DFT results

Compound	Symmetry	System	Functional	Result
triclinic bismuth niobate (011)	-	terminated by O over O and O	r2SCAN	surface energy per unit area 0.86 J m-2
C6H10N3O11P2Tb	C2/c	-	r2SCAN+rVV10	shear modulus G 16.4 GPa; Young modulus 42.5 GPa; transverse contraction ratio 0.29; crystallographic density Dx 2.55 g/cm^3; bulk modulus 32.7 GPa; universal anisotropy index (5G_V/GR + KV/KR − 6) 3.7
BiTlLi2	P63/mmc	-	r2SCAN+rVV10	shear modulus G 22 GPa; Young modulus 54 GPa
InCaBr3	Cmcm	-	PBEsol	average volume per atom 31.1 Å^3/atom